## As4GeNa8 in Fd-3m, Al on the Ge site, in the growth that favours it most
r2SCAN with HSE06 band edges results
remark: further charges may be stable
defect formation energy at mid-gap: 0.15 eV

## BeZnSi2P4 in I-4, Be on Zn's site, in the growth that favours it most
r2SCAN with HSE06 band edges results
defect formation energy at mid-gap: 0.00 eV

## β-GeS2, interstitial S, in the growth that favours it most
r2SCAN+rVV10 with HSE06 band edges results
defect formation energy at mid-gap: 0.63 eV

## calcium zinc nitride Ca2ZnN2 in I4/mmm, antisite Zn on the N sublattice, in the growth that favours it most
r2SCAN with HSE06 band edges results
remark: further charges may be stable
defect formation energy at mid-gap: 2.57 eV

## MgP2Si in Pna2_1, H interstitial, in the growth that favours it most
r2SCAN with HSE06 band edges results
defect formation energy at mid-gap: 1.48 eV

## enargite-type Cu3PS4, Cd on the Cu site, site 2a at 0 0.15 0, in the growth that favours it most
r2SCAN with HSE06 band edges results
defect formation energy at mid-gap: 1.24 eV

## type-II clathrate Ge, single vacancy, site 8a at 0.12 0.12 0.12, in the growth that favours it most
r2SCAN with HSE06 band edges results
remark: In silicon so small a cell misses the pairing of the vacancy's bonds, so +1 comes out stable, which it isn't, and in r2SCAN the levels were 0.4 eV off
defect formation energy at mid-gap: 3.30 eV

## silver tantalum sulfide Ag3TaS4 in P-43m, H interstitial, in the growth that favours it most
r2SCAN+rVV10 with HSE06 band edges results
remark: further charges may be stable
defect formation energy at mid-gap: 2.35 eV

## mercury cadmium sulfide HgCd2S3 in Cc, Ni on the Cd site, site 4a at 0.5 0.08 0.5, in the growth that favours it most
r2SCAN+rVV10 with HSE06 band edges results
defect formation energy at mid-gap: 0.54 eV

## K3VO3S in P21/m, interstitial O, in the growth that favours it most
r2SCAN with HSE06 band edges results
defect formation energy at mid-gap: 1.77 eV

## Cd4S2SeTe in I-42m, F on the Te site, in the growth that favours it most
r2SCAN+rVV10 with HSE06 band edges results
defect formation energy at mid-gap: 0.67 eV

## AgCuGeSe3 in Cc, antisite Cu on the Ge sublattice, in the growth that favours it most
r2SCAN with HSE06 band edges results
remark: further charges may be stable
defect formation energy at mid-gap: 1.02 eV

## Cu2BeSiSe4 in I-42m, Al on Be's site, in the growth that favours it most
r2SCAN with HSE06 band edges results
defect formation energy at mid-gap: 0.82 eV

## strontium calcium bismuth nitride SrCa2BiN in P4/mmm, La on the Sr site, in the growth that favours it most
r2SCAN+rVV10 with HSE06 band edges results
defect formation energy at mid-gap: -0.38 eV

## GeMgN2 in Cm, Al on the Mg site, site 2a at 0 0 0, in equilibrium with the phases into which the crystal would decompose
r2SCAN with HSE06 band edges results
defect formation energy at mid-gap: 0.18 eV

## magnesium zinc oxide MgZnO2 in R-3m, O vacancy, in the growth that favours it most
r2SCAN with HSE06 band edges results
remark: further charges may be stable
defect formation energy at mid-gap: 1.21 eV

## barium strontium oxide BaSr3O4 in Cmmm, antisite Ba on the Sr sublattice, site 4f at 0.25 0.25 0.5, in the growth that favours it most
r2SCAN with HSE06 band edges results
defect formation energy at mid-gap: 0.17 eV

## GeO4Pd in C2/m, F on the O site, site 4i at 0.11 0 0.38, in equilibrium with the phases into which the crystal would decompose
r2SCAN+rVV10 with HSE06 band edges results
remark: further charges may be stable
defect formation energy at mid-gap: 0.36 eV

## Ba2C6CaN6O6 in R-3, Si on the N site, in equilibrium with the phases into which the crystal would decompose
r2SCAN with HSE06 band edges results
defect formation energy at mid-gap: 8.86 eV

## chalcopyrite AgAlS2, Sr on the Ag site, in the growth that favours it most
r2SCAN with HSE06 band edges results
remark: further charges may be stable
defect formation energy at mid-gap: 1.52 eV

## CuPN2 in I-42d, interstitial Li, in equilibrium with the phases into which the crystal would decompose
r2SCAN with HSE06 band edges results
defect formation energy at mid-gap: 3.94 eV

## MgZn2O3 in Imm2, Zn vacancy, in the growth that favours it most
r2SCAN with HSE06 band edges results
defect formation energy at mid-gap: 3.85 eV

## yttrium nickel antimonide YNiSb in F-43m, Sb vacancy, in the growth that favours it most
r2SCAN with HSE06 band edges results
defect formation energy at mid-gap: 2.94 eV

## Al2Cu2STe3 in C2, N on the S site, in the growth that favours it most
r2SCAN+rVV10 with HSE06 band edges results
defect formation energy at mid-gap: 1.73 eV